Calculated properties

1. hexagonal CuZr$_{6}$As$_{2}$ in P$\bar{6}$2m: PET-OMAD-S (machine-learned potential) volume of the conventional unit cell (Z = 1) 171.9 Å³
2. La2YRuO6 in P21/c: DFT (r2SCAN) volume of the conventional unit cell 276.6 Å³, number of atoms in the cell 20
3. tetragonal TiGeO$_{4}$ in I$\bar{4}$m2: MACE-MPA-0 (machine-learned potential) volume of the conventional unit cell 136.9 Å³, number of formula units Z 2
4. tetragonal HgCs$_{2}$GeTe$_{4}$ in I$\bar{4}$2m: vdW-DF3-opt2 volume of the conventional unit cell 600.3 Å³, number of formula units Z 2, volume per atom 37.52 Å³
5. ScTaO4 in C2/c: rev-vdW-DF2 volume of the conventional unit cell (Z = 4) 266.2 Å³
6. monoclinic La$_{3}$P$_{2}$Se in C2/m: DFT (LDA) volume of the conventional unit cell (12 atoms) 318.9 Å³, volume per atom 26.58 Å³
7. monoclinic CuW$_{3}$Ti$_{2}$ in C2: DFT (LDA) volume of the conventional unit cell 178.6 Å³, number of formula units Z 2
8. clinopyroxene MgGeO3 in C2/c: DFT (r2SCAN) volume of the conventional unit cell (40 atoms) 434.8 Å³